Comparing methods with experiment: density

tetragonal LaOCl (P4/nmm). Calculations give 5.36 g/cm³ with r2SCAN, 5.45 g/cm³ with r²SCAN+rVV10, 5.38 g/cm³ with HSE06, 5.307 g/cm³ with PBE and 5.56 g/cm³ with PBEsol. Measurements give 5.41 g/cm³ (PbFCl type, X-ray density from lattice constants, X-ray diffraction).

CdPtF6 (R-3). Calculations give 6.352 g/cm³ with PBEsol, 6.34 g/cm³ with r2SCAN, 6.59 g/cm³ with r²SCAN+rVV10 and 5.81 g/cm³ with PBE. Experiment gives 6.28 g/cm³ (LiSbF6 type, powder).

UBN (Cmcm). Calculations give 12.56 g/cm³ with PBE and 12.22 g/cm³ with r2SCAN. Measurements give 12.39 g/cm³ (orthorhombic, X-ray density from lattice parameters, X-ray diffraction).

Tb3CuSiSe7 (P63). Calculations give 6.7 g/cm³ with r2SCAN. In the lab it is 6.595 g/cm³ (hexagonal, calculated from X-ray cell).

chalcopyrite CdSnAs2. Calculations give 5.65 g/cm³ with r²SCAN+rVV10, 5.57 g/cm³ with HSE06, 5.57 g/cm³ with r2SCAN, 5.644 g/cm³ with PBEsol and 5.377 g/cm³ with PBE. Experiment gives 5.72 g/cm³ (chalcopyrite), 5.716 g/cm³ (chalcopyrite, 298 K, X-ray) and 5.66 g/cm³ (298 K, pycnometry).

Cu3B7O13I (F-43c). Calculations give 4.61 g/cm³ with r2SCAN and 4.61 g/cm³ with r²SCAN+U. Measurements give 4.608 g/cm³ (cubic boracite, X-ray density, X-ray diffraction).

Cr2Te3 (P-31c). Calculations give 6.831 g/cm³ with PBEsol, 6.28 g/cm³ with r2SCAN and 6.39 g/cm³ with PBE. In the lab it is 7 g/cm³.

CrI3 (P3112). Calculations give 5.457 g/cm³ with PBE+D3(BJ). In the lab it is 5.36 g/cm³ (X-ray).